Simulation summary

Compound & Space group & Method & Result \\
\hline
KPt4P & C2/m & r²SCAN & cell volume (Z = 4) 487.4 Å³; volume per atom 20.31 Å³ \\
TaNb$_2$Se & No. 129 & GGA-PBEsol & cell volume (Z = 2) 146.4 Å³ \\
SnRuTe & No. 31 & r²SCAN & cell volume (Z = 2) 131.7 Å³; volume per atom 21.95 Å³ \\
AlB2-type TaB$_2$ & No. 191 & r²SCAN+rVV10 & cell volume (3 atoms) 27.34 Å³; volume per atom 9.115 Å³ \\
C15 ZrZn2 & Fd-3m & vdW-DF3-opt2 & cell volume (24 atoms) 394.6 Å³ \\
CaMg$_3$Te$_4$ & No. 221 & vdW-DF3-opt2 & cell volume 222.5 Å³; number of atoms in the cell 8; volume per atom 27.81 Å³ \\
Ag$_2$HgSiSe$_3$Te & No. 8 & r²SCAN & cell volume (16 atoms) 434.2 Å³ \\
Ta6InSn & Pm-3 & optB88-vdW & cell volume 150.5 Å³; number of formula units Z 1 \\
Nd3Te4 & I4/mmm & r²SCAN & cell volume 506.0 Å³; number of atoms in the cell 14 \\
Pb$_2$HgS$_3$ & No. 139 & GGA-PBEsol & cell volume (12 atoms) 290.4 Å³ \\
CsRb$_2$Hg$_2$Br$_7$ & No. 139 & r²SCAN+rVV10 & cell volume 853.2 Å³; number of atoms in the cell 24 \\
FrRbKNaOBr$_2$ & No. 44 & GGA-PBEsol & cell volume 446.1 Å³; number of formula units Z 2 \\
Mg2Pb2SSe3 & P3m1 & MACE-MPA-0 (machine-learned potential) & cell volume (8 atoms) 258.2 Å³; volume per atom 32.28 Å³ \\
PtCo$_2$Ge$_4$ & No. 166 & MACE-MPA-0 (machine-learned potential) & cell volume (hexagonal axes, Z = 3) 321.8 Å³ \\
F$_5$RbTi & Pmma & r²SCAN & cell volume 430.4 Å³; number of atoms in the cell 28; volume per atom 15.37 Å³ \\
Ag8Cu & C2/m & PET-OMat-S (machine-learned potential) & cell volume 309.5 Å³; number of formula units Z 2; volume per atom 17.19 Å³ \\
Al4GeO4 & Cmc21 & SevenNet-l3i5 (machine-learned potential) & cell volume (Z = 4) 579.0 Å³ \\
LuIn$_2$Bi$_2$As & No. 187 & SCAN & cell volume 215.7 Å³; number of formula units Z 1 \\
Sn$_4$PbGeSi$_2$ & No. 8 & r²SCAN & cell volume (16 atoms) 479.2 Å³; volume per atom 29.95 Å³ \\
SnCuO2 & P4mm & PBE+D3(BJ) & cell volume 62.52 Å³; number of atoms in the cell 4 \\
CePmCl$_5$ & No. 11 & r²SCAN+U & cell volume (Z = 2) 380.8 Å³ \\
CuBi2O6 & P42/mnm & SevenNet-l3i5 (machine-learned potential) & cell volume (Z = 2) 242.6 Å³; volume per atom 13.48 Å³ \\
Ti$_4$Ge$_3$O & No. 65 & HSE & cell volume 247.1 Å³; number of atoms in the cell 16 \\
ZrW$_2$O$_8$ & No. 198 & MS2 & cell volume (44 atoms) 782.3 Å³; volume per atom 17.78 Å³ \\
Pb$_2$InBr$_5$ & No. 140 & GGA-PBE & cell volume (32 atoms) 1064 Å³; volume per atom 33.25 Å³ \\
Ba$_5$AuO & No. 15 & r²SCAN & cell volume 1467 Å³; number of atoms in the cell 28 \\
Pb$_3$ZrTi$_2$O$_9$ & No. 25 & GGA-PBE & cell volume 215.4 Å³; number of formula units Z 1; volume per atom 14.36 Å³ \\
Ni$_3$AuSi$_6$ & No. 166 & GGA-PBE & cell volume (hexagonal axes, 30 atoms) 419.4 Å³ \\
InGa$_3$Sn$_2$ & No. 63 & r²SCAN & cell volume 571.4 Å³; number of formula units Z 4; volume per atom 23.81 Å³ \\
Ta$_2$W$_5$C$_2$ & No. 139 & r²SCAN & cell volume 250.6 Å³; number of atoms in the cell 18 \\
4H-BaRuO3 & P63/mmc & r²SCAN & cell volume 273.0 Å³; number of atoms in the cell 20 \\
CaCuIn$_2$ & No. 63 & HISS & cell volume 358.9 Å³; number of atoms in the cell 16; volume per atom 22.43 Å³ \\